Computed values

thortveitite-type yttrium disilicate by DFT (r2SCAN) -> optical permittivity ε<sub>opt</sub> 3.06, wavenumber of the lowest optical phonon at the Γ point 111 cm⁻¹, frequency of the highest optical mode at the Γ point (LO–TO splitting included) 1146 cm⁻¹
SnF3 (space group Fm-3m) by DFT (r2SCAN) (remark: has imaginary modes) -> optical permittivity ε<sub>opt</sub> 2.42, ionic dielectric constant 6.50, index of refraction 1.55, optical anisotropy Δn 0.000, sub-bandgap reflectance 0.047, electronic polarisability 6.31 Å³ per formula unit
Rb<sub>2</sub>ZnI<sub>4</sub> (rubidium tetraiodozincate) (space group P2<sub>1</sub>/m) by r²SCAN and r²SCAN+rVV10 (remark: has imaginary modes) -> optical permittivity ε<sub>opt</sub> 3.24, index of refraction 1.80, optical anisotropy Δn 0.025, sub-bandgap reflectance 0.082, electronic polarisability 30.1 Å³ per formula unit, max. polar LO freq. 198 cm⁻¹
pyrite-type zinc peroxide by DFT (r2SCAN) -> optical permittivity ε<sub>opt</sub> 3.79, ionic dielectric constant 6.10, index of refraction 1.95, optical anisotropy Δn 0.000, sub-bandgap reflectance 0.103, electronic polarisability 3.33 Å³ per formula unit
Sr3B6O11F2 (space group P21) by hybrid DFT (HSE06) -> optical permittivity ε<sub>opt</sub> 2.58, index of refraction 1.61, optical anisotropy Δn 0.042, sub-bandgap reflectance 0.054, electronic polarisability 20.0 Å³ per formula unit
Mg7SiN6 (space group Ibam) by DFT (r2SCAN) -> optical permittivity ε<sub>opt</sub> 4.84, ionic dielectric constant 8.11, index of refraction 2.20, optical anisotropy Δn 0.026, sub-bandgap reflectance 0.141, electronic polarisability 21.2 Å³ per formula unit
HgGeS (space group P3m1) by hybrid DFT (HSE06) -> optical permittivity ε<sub>opt</sub> 11.3, index of refraction 3.36, optical anisotropy Δn 0.580, sub-bandgap reflectance 0.293, electronic polarisability 13.9 Å³ per formula unit
MnMg<sub>4</sub>Te<sub>5</sub> (space group I-4) by r²SCAN+rVV10 and HSE06 -> optical permittivity ε<sub>opt</sub> 5.15, ionic dielectric constant 2.20, index of refraction 2.27, optical anisotropy Δn 0.000, sub-bandgap reflectance 0.151, electronic polarisability 45.7 Å³ per formula unit
monoclinic SiP2O7 (space group P21/c) by DFT (r2SCAN) -> optical permittivity ε<sub>opt</sub> 2.58, ionic dielectric constant 3.41, index of refraction 1.61, optical anisotropy Δn 0.006, sub-bandgap reflectance 0.054, electronic polarisability 9.15 Å³ per formula unit
SnHfO<sub>4</sub> (space group I-4m2) by hybrid DFT (HSE06) -> optical permittivity ε<sub>opt</sub> 3.61, index of refraction 1.90, optical anisotropy Δn 0.014, sub-bandgap reflectance 0.096, electronic polarisability 9.26 Å³ per formula unit
SnSrSe<sub>2</sub> (space group P4/mmm) by hybrid DFT (HSE06) -> optical permittivity ε<sub>opt</sub> 15.3, index of refraction 3.91, optical anisotropy Δn 0.159, sub-bandgap reflectance 0.351, electronic polarisability 22.6 Å³ per formula unit
Be<sub>2</sub>TlF<sub>5</sub> (space group C2/c) by hybrid DFT (HSE06) -> optical permittivity ε<sub>opt</sub> 2.19, index of refraction 1.48, optical anisotropy Δn 0.027, sub-bandgap reflectance 0.037, electronic polarisability 7.73 Å³ per formula unit
CaIn2P2 (space group R-3m) by hybrid DFT (HSE06) -> optical permittivity ε<sub>opt</sub> 9.70, index of refraction 3.12, optical anisotropy Δn 0.117, sub-bandgap reflectance 0.264, electronic polarisability 21.8 Å³ per formula unit
Ba3Sc(CO3)F7 (space group Cmcm) by hybrid DFT (HSE06) -> optical permittivity ε<sub>opt</sub> 2.43, index of refraction 1.56, optical anisotropy Δn 0.075, sub-bandgap reflectance 0.048, electronic polarisability 17.8 Å³ per formula unit
MnSiN<sub>2</sub> (manganese silicon nitride) (space group Pna2<sub>1</sub>) by hybrid DFT (HSE06) -> optical permittivity ε<sub>opt</sub> 5.09, index of refraction 2.26, optical anisotropy Δn 0.019, sub-bandgap reflectance 0.149, electronic polarisability 5.90 Å³ per formula unit
Tl<sub>2</sub>BeF<sub>4</sub> (thallium fluoroberyllate) (space group Pnma) by hybrid DFT (HSE06) -> optical permittivity ε<sub>opt</sub> 2.95, index of refraction 1.72, optical anisotropy Δn 0.007, sub-bandgap reflectance 0.070, electronic polarisability 10.8 Å³ per formula unit
Sc4Hf3O12 (space group P-1) by hybrid DFT (HSE06) -> optical permittivity ε<sub>opt</sub> 4.15, index of refraction 2.04, optical anisotropy Δn 0.027, sub-bandgap reflectance 0.117, electronic polarisability 27.0 Å³ per formula unit
HfZrO<sub>4</sub> (HZO) (space group P-4m2) by DFT (r2SCAN) -> optical permittivity ε<sub>opt</sub> 4.90, lowest optical phonon frequency 78 cm⁻¹, frequency of the highest optical mode at the Γ point (LO–TO splitting included) 735 cm⁻¹
CsVHP3O10 (space group C2/c) by r²SCAN+U and HSE06 (remark: has imaginary modes) -> optical permittivity ε<sub>opt</sub> 2.57, index of refraction 1.60, optical anisotropy Δn 0.051, sub-bandgap reflectance 0.054, electronic polarisability 18.5 Å³ per formula unit, max. polar LO freq. 1422 cm⁻¹
rhombohedral Ca3SiO5 (space group R3m) by DFT (r2SCAN) -> optical permittivity ε<sub>opt</sub> 3.09, ionic dielectric constant 10.1, index of refraction 1.76, optical anisotropy Δn 0.017, sub-bandgap reflectance 0.075, electronic polarisability 11.8 Å³ per formula unit [expt.: refractive index = 1.723 (hatrurite, at 589 nm, in the basal plane), size of the birefringence = 0.006 (hatrurite, at 589 nm, approximate value, natural mineral)]
MgBiF<sub>5</sub> (space group C2/c) by hybrid DFT (HSE06) -> optical permittivity ε<sub>opt</sub> 2.34, index of refraction 1.53, optical anisotropy Δn 0.057, sub-bandgap reflectance 0.044, electronic polarisability 7.74 Å³ per formula unit
VNdO<sub>3</sub> (space group P-1) by hybrid DFT (HSE06) -> optical permittivity ε<sub>opt</sub> 4.91, index of refraction 2.22, optical anisotropy Δn 0.125, sub-bandgap reflectance 0.143, electronic polarisability 8.04 Å³ per formula unit
NaMg<sub>2</sub>Se<sub>2</sub>O<sub>7</sub>H (space group Pnma) by DFT (r2SCAN) -> optical permittivity ε<sub>opt</sub> 2.78, ionic dielectric constant 3.10, index of refraction 1.67, optical anisotropy Δn 0.058, sub-bandgap reflectance 0.063, electronic polarisability 14.7 Å³ per formula unit
CuSrSb (space group P6<sub>3</sub>/mmc) by hybrid DFT (HSE06) -> optical permittivity ε<sub>opt</sub> 11.1, index of refraction 3.33, optical anisotropy Δn 0.461, sub-bandgap reflectance 0.290, electronic polarisability 14.2 Å³ per formula unit
PrCsS<sub>2</sub> (space group P6<sub>3</sub>/mmc) by r²SCAN and r²SCAN+rVV10 -> optical permittivity ε<sub>opt</sub> 4.66, ionic dielectric constant 7.52, index of refraction 2.16, optical anisotropy Δn 0.169, sub-bandgap reflectance 0.135, electronic polarisability 16.4 Å³ per formula unit
BiNa<sub>2</sub>SbS<sub>4</sub> (space group P2<sub>1</sub>/m) by DFT (r2SCAN) -> optical permittivity ε<sub>opt</sub> 7.58, wavenumber of the lowest optical phonon at the Γ point 6 cm⁻¹, frequency of the highest optical mode at the Γ point (LO–TO splitting included) 311 cm⁻¹, mean infrared-active phonon frequency 6 cm⁻¹
InMnBr<sub>3</sub> (space group Pnma) by hybrid DFT (HSE06) -> optical permittivity ε<sub>opt</sub> 4.79, index of refraction 2.19, optical anisotropy Δn 0.040, sub-bandgap reflectance 0.139, electronic polarisability 18.8 Å³ per formula unit
GaRbH<sub>2</sub>AsO<sub>4</sub>F<sub>3</sub> (space group C2/c) by hybrid DFT (HSE06) -> optical permittivity ε<sub>opt</sub> 2.25, index of refraction 1.50, optical anisotropy Δn 0.054, sub-bandgap reflectance 0.040, electronic polarisability 11.3 Å³ per formula unit
NaYS<sub>2</sub> (sodium yttrium sulfide) (space group R-3m) by DFT (r2SCAN) -> optical permittivity ε<sub>opt</sub> 4.74, ionic dielectric constant 7.49, index of refraction 2.18, optical anisotropy Δn 0.256, sub-bandgap reflectance 0.137, electronic polarisability 12.0 Å³ per formula unit
CrPO4 (space group Imma) by hybrid DFT (HSE06) -> optical permittivity ε<sub>opt</sub> 3.16, index of refraction 1.78, optical anisotropy Δn 0.081, sub-bandgap reflectance 0.078, electronic polarisability 7.11 Å³ per formula unit
K<sub>2</sub>Se<sub>2</sub>O<sub>7</sub> (space group C2/c) by DFT (r2SCAN) -> optical permittivity ε<sub>opt</sub> 2.50, ionic dielectric constant 3.44, index of refraction 1.58, optical anisotropy Δn 0.068, sub-bandgap reflectance 0.051, electronic polarisability 14.4 Å³ per formula unit
Cr<sub>3</sub>Mg<sub>2</sub>YS<sub>8</sub> (space group R-3m) by r²SCAN and HSE06 -> optical permittivity ε<sub>opt</sub> 6.11, ionic dielectric constant 4.27, index of refraction 2.47, optical anisotropy Δn 0.139, sub-bandgap reflectance 0.180, electronic polarisability 42.6 Å³ per formula unit